DFT results

formula	space group	system	method	remark	result
Sc4Co6InGa	P-3m1, #164	-	HSE06	doubtful: it relaxed to a cell whose proportions differ from the given one's by over 8%	density of states within about 0.4 eV of the Fermi level 0.440 states/eV per atom; spin polarisation near the Fermi level -26.45 %; largest spin moment on one atom 1.979 μB; energy of mixing from Sc2Co3Ga and Sc2Co3In in the P63/mmc structure -214.0 meV/atom
HfTiN2	R3m, #160	-	HSE03	-	density of states within about 0.4 eV of the Fermi level 0.306 states/eV per atom
Ti2AlN	P63/mmc, #194	silicon substituting for aluminum, dopant: Si, 12.5%	PBEsol	-	density of states within about 0.4 eV of the Fermi level 0.433 states/eV per atom
Sc3S4	C2/m	-	optB88-vdW	-	density of states within about 0.4 eV of the Fermi level 0.323 states/eV per atom